## V$_{3}$S$_{4}$ (space group P6$_{3}$/m)
PET-OMat-S (machine-learned potential) results
volume of the conventional unit cell: 234.0 Å³
number of formula units Z: 2
volume per atom: 16.71 Å³

## V$_{2}$Pd$_{9}$Au (space group P4/mmm)
r2SCAN results
unit-cell volume: 178.3 Å³
number of formula units Z: 1
volume per atom: 14.86 Å³

## SnSc2Se2Te2 (space group P1)
PBEsol results
unit cell volume: 380.7 Å³
number of formula units Z: 2

## KNa$_{13}$LaTcSi$_{4}$O$_{20}$ (space group I$\bar{4}$)
r2SCAN results
conventional cell volume: 1065 Å³
number of formula units Z: 2

## KAgI$_{2}$ (space group I4/mcm)
r2SCAN+rVV10 results
volume of the conventional unit cell: 534.2 Å³
number of atoms in the cell: 16

## Ta5W3 (space group Im-3m)
rev-vdW-DF2 results
unit-cell volume (16 atoms): 272.9 Å³

## LuTaO$_{4}$ (space group P2/c)
SevenNet-0+D3(BJ) (machine-learned potential) results
conventional cell volume (Z = 2): 142.0 Å³
volume per atom: 11.83 Å³

## BaMgIn$_{2}$ (space group Fm$\bar{3}$m)
SOGGA11 results
cell volume: 504.4 Å³
number of atoms in the cell: 16

## Ti$_{8}$Si$_{2}$C$_{3}$N (space group Cm)
r2SCAN results
unit cell volume: 350.9 Å³
number of formula units Z: 2
volume per atom: 12.53 Å³

## Cs$_{2}$EuO$_{2}$ (space group P$\bar{1}$)
r2SCAN results
volume of the unit cell (Z = 4): 599.8 Å³

## Co2FeGa (space group P4/mmm)
r2SCAN+rVV10 results
conventional cell volume: 45.45 Å³
number of atoms in the cell: 4
volume per atom: 11.36 Å³

## wurtzite CdS (space group P6$_{3}$mc)
PBE+D3 results
cell volume: 100.8 Å³
number of formula units Z: 2

## AlSb
TPSS results
cell volume (8 atoms): 239.3 Å³

## Ag$_{2}$ZnSiTe$_{4}$ (space group I$\bar{4}$)
HSE06 results
volume of the conventional unit cell (16 atoms): 481.9 Å³

## Ca2Cu2SbAs (space group Imma)
r2SCAN results
unit cell volume: 509.2 Å³
number of formula units Z: 4

## TiMoCN (space group P3m1)
MACE-MPA-0 (machine-learned potential) results
cell volume: 41.01 Å³
number of atoms in the cell: 4

## ZrNbN$_{2}$ (space group Imma)
r2SCAN results
unit cell volume: 363.9 Å³
number of atoms in the cell: 32

## YH$_{3}$O$_{3}$ (space group P6$_{3}$)
PBE results
remark: doubtful
volume of the conventional unit cell (14 atoms): 124.4 Å³

## BiCuMo2O8 (space group I-4)
r2SCAN+rVV10 results
unit cell volume (Z = 2): 295.4 Å³

## ThOHI (space group R$\bar{3}$m)
rVV10 results
unit-cell volume (hexagonal axes): 485.8 Å³
number of formula units Z: 6

## MnMoTeO6 (space group P21212)
r2SCAN results
unit cell volume: 244.4 Å³
number of formula units Z: 2
volume per atom: 13.58 Å³

## Si$_{3}$Ge$_{2}$Sn (space group I$\bar{4}$m2)
GFN1-xTB (tight binding) results
unit cell volume: 288.9 Å³
number of atoms in the cell: 12

## AgAuCuBi (space group P3m1)
PBEsol results
conventional cell volume (Z = 1): 76.37 Å³

## Sn3SiO8 (space group C2)
r2SCAN results
unit cell volume (24 atoms): 514.0 Å³
volume per atom: 21.42 Å³